## orthorhombic Cu$_2$Sc$_2$Y (space group Cmcm)
DFT (r2SCAN) results
Y 4d electron count per atom (filled states): 2.3
mean energy of the filled yttrium 4d states measured from the Fermi level: -1.80 eV
Sc 3d electron count per atom (filled states): 1.9
mean energy of the filled scandium 3d states measured from the Fermi level: -1.34 eV
Cu 3d electron count per atom (filled states): 9.7
mean energy of the filled copper 3d states measured from the Fermi level: -3.26 eV

## triclinic C$_{16}$H$_{11}$FO$_4$ (space group P$\bar{1}$)
r²SCAN+rVV10 results
C 2p electron count per atom (filled states): 2.6
carbon 2p band centre (filled states only, valence band top at zero): -5.36 eV
H 1s electron count per atom (filled states): 0.6
hydrogen 1s band centre (filled states only, valence band top at zero): -6.24 eV
O 2p electron count per atom (filled states): 4.4
oxygen 2p band centre (filled states only, valence band top at zero): -5.14 eV

## orthorhombic CrFe$_2$Ni$_6$ (space group Fmmm)
DFT (r2SCAN) results
Cr 3d electron count per atom (filled states): 5.1
mean energy of the filled chromium 3d states measured from the Fermi level: -2.80 eV
Fe 3d electron count per atom (filled states): 6.6
mean energy of the filled iron 3d states measured from the Fermi level: -3.40 eV
Ni 3d electron count per atom (filled states): 8.8
mean energy of the filled nickel 3d states measured from the Fermi level: -2.25 eV

## Li2LaNpO2Se2 (space group P4mm)
DFT (r2SCAN) results
Np 5f electron count per atom (filled states): 4.2
neptunium 5f band centre (filled states only, valence band top at zero): -0.26 eV
O 2p electron count per atom (filled states): 4.7
oxygen 2p band centre (filled states only, valence band top at zero): -4.70 eV
Se 4p electron count per atom (filled states): 5.0
selenium 4p band centre (filled states only, valence band top at zero): -3.26 eV

## Na4CdGe2Se6 (space group C2)
DFT (r2SCAN) results
Cd 4d electron count per atom (filled states): 10
cadmium 4d band centre (filled states only, valence band top at zero): -7.68 eV
Ge 4s electron count per atom (filled states): 1.3
germanium 4s band centre (filled states only, valence band top at zero): -8.91 eV
Ge 4p electron count per atom (filled states): 2.4
Se 4p electron count per atom (filled states): 4.9

## tetragonal GaNi$_{14}$Si (space group P4/mmm)
DFT (r2SCAN) results
Si 3p electron count per atom (filled states): 3.1
mean energy of the filled silicon 3p states measured from the Fermi level: -5.05 eV

## orthorhombic Mg$_5$Rh$_2$Y (space group Immm)
DFT (r2SCAN) results
Y 4d electron count per atom (filled states): 2.1
mean energy of the filled yttrium 4d states measured from the Fermi level: -2.03 eV
Rh 4d electron count per atom (filled states): 8.9
mean energy of the filled rhodium 4d states measured from the Fermi level: -2.25 eV

## Ba8PdPtAg2 (space group P2/m)
DFT (r2SCAN) results
Ag 4d electron count per atom (filled states): 9.9
mean energy of the filled silver 4d states measured from the Fermi level: -5.22 eV

## monoclinic NiSbTe$_3$ (space group C2/m)
r²SCAN+rVV10 results
Te 5s electron count per atom (filled states): 1.9
mean energy of the filled tellurium 5s states measured from the Fermi level: -11.71 eV
Te 5p electron count per atom (filled states): 4.2
mean energy of the filled tellurium 5p states measured from the Fermi level: -3.45 eV

## monoclinic Nb$_4$Ta$_5$Ti$_4$ (space group C2/m)
DFT (r2SCAN) results
Ti 3d electron count per atom (filled states): 2.8
mean energy of the filled titanium 3d states measured from the Fermi level: -1.19 eV
Ta 5d electron count per atom (filled states): 4.0
mean energy of the filled tantalum 5d states measured from the Fermi level: -1.69 eV
Nb 4d electron count per atom (filled states): 4.4
mean energy of the filled niobium 4d states measured from the Fermi level: -1.65 eV

## hexagonal Al$_3$FeHf$_3$Si$_2$ (space group P$\bar{6}$2m)
DFT (r2SCAN) results
Si 3p electron count per atom (filled states): 3.0
mean energy of the filled silicon 3p states measured from the Fermi level: -4.07 eV

## Hf3CuGa3 (space group C2/m)
DFT (r2SCAN) results
Ga 4p electron count per atom (filled states): 2.5
mean energy of the filled gallium 4p states measured from the Fermi level: -2.85 eV

## triclinic IrNiRh$_3$ (space group P$\bar{1}$)
DFT (r2SCAN) results
Ni 3d electron count per atom (filled states): 8.7
mean energy of the filled nickel 3d states measured from the Fermi level: -2.11 eV
Rh 4d electron count per atom (filled states): 8.2
mean energy of the filled rhodium 4d states measured from the Fermi level: -3.18 eV
Ir 5d electron count per atom (filled states): 7.8
mean energy of the filled iridium 5d states measured from the Fermi level: -3.70 eV

## monoclinic As$_4$HfNiPd$_3$TiZr (space group Pm)
DFT (r2SCAN) results
Ni 3d electron count per atom (filled states): 8.9
mean energy of the filled nickel 3d states measured from the Fermi level: -2.10 eV
Pd 4d electron count per atom (filled states): 9.2
mean energy of the filled palladium 4d states measured from the Fermi level: -3.73 eV
As 4s electron count per atom (filled states): 1.6
mean energy of the filled arsenic 4s states measured from the Fermi level: -12.07 eV

## HfWSi (space group Pnma)
DFT (r2SCAN) results
Hf 5d electron count per atom (filled states): 3.2
mean energy of the filled hafnium 5d states measured from the Fermi level: -2.85 eV
W 5d electron count per atom (filled states): 5.1
mean energy of the filled tungsten 5d states measured from the Fermi level: -3.01 eV
Si 3p electron count per atom (filled states): 2.9
mean energy of the filled silicon 3p states measured from the Fermi level: -4.09 eV

## orthorhombic Ga$_3$Pd$_2$Y (space group Cmcm)
DFT (r2SCAN) results
Y 4d electron count per atom (filled states): 1.9
mean energy of the filled yttrium 4d states measured from the Fermi level: -2.49 eV
Pd 4d electron count per atom (filled states): 9.2
mean energy of the filled palladium 4d states measured from the Fermi level: -3.74 eV
Ga 4s electron count per atom (filled states): 1.1
mean energy of the filled gallium 4s states measured from the Fermi level: -6.99 eV

## trigonal Br$_6$PuSrTl (space group P$\bar{3}$1c)
r²SCAN+U results
Br 4p electron count per atom (filled states): 5.5
bromine 4p band centre (filled states only, valence band top at zero): -1.95 eV

## Ba3Y2O5Br2 (space group I4/mmm)
DFT (r2SCAN) results
Br 4p electron count per atom (filled states): 5.7
bromine 4p band centre (filled states only, valence band top at zero): -2.04 eV

## triclinic C$_9$H$_{19}$B$_{10}$N (space group P$\bar{1}$)
r²SCAN+rVV10 results
N 2p electron count per atom (filled states): 4.1
nitrogen 2p band centre (filled states only, valence band top at zero): -3.69 eV

## La2AgGa3Al4 (space group P-4m2)
DFT (r2SCAN) results
Ga 4s electron count per atom (filled states): 1.0
mean energy of the filled gallium 4s states measured from the Fermi level: -7.29 eV
Ga 4p electron count per atom (filled states): 2.3
mean energy of the filled gallium 4p states measured from the Fermi level: -3.34 eV
Al 3p electron count per atom (filled states): 2.0
mean energy of the filled aluminum 3p states measured from the Fermi level: -3.57 eV

## TeSeF (space group P-1)
r²SCAN+rVV10 results
Te 5s electron count per atom (filled states): 1.9
mean energy of the filled tellurium 5s states measured from the Fermi level: -11.54 eV
Te 5p electron count per atom (filled states): 2.9
mean energy of the filled tellurium 5p states measured from the Fermi level: -4.38 eV
Se 4p electron count per atom (filled states): 4.2
mean energy of the filled selenium 4p states measured from the Fermi level: -3.09 eV

## orthorhombic La$_4$NiTe$_3$ (space group Cmmm)
r²SCAN+rVV10 results
La 5d electron count per atom (filled states): 2.2
mean energy of the filled lanthanum 5d states measured from the Fermi level: -2.34 eV
La 4f electron count per atom (filled states): 0.2
mean energy of the filled lanthanum 4f states measured from the Fermi level: -1.99 eV
Ni 3d electron count per atom (filled states): 8.9
mean energy of the filled nickel 3d states measured from the Fermi level: -1.75 eV

## rhombohedral CGaZr$_2$ (space group R$\bar{3}$m)
DFT (r2SCAN) results
Zr 4d electron count per atom (filled states): 2.9
mean energy of the filled zirconium 4d states measured from the Fermi level: -2.55 eV
Ga 4s electron count per atom (filled states): 1.3
mean energy of the filled gallium 4s states measured from the Fermi level: -5.92 eV
Ga 4p electron count per atom (filled states): 2.2
mean energy of the filled gallium 4p states measured from the Fermi level: -2.00 eV

## tetragonal FLaPRu (space group P4/nmm)
DFT (r2SCAN) results
P 3p electron count per atom (filled states): 3.5
mean energy of the filled phosphorus 3p states measured from the Fermi level: -4.57 eV
F 2p electron count per atom (filled states): 5.5
mean energy of the filled fluorine 2p states measured from the Fermi level: -7.69 eV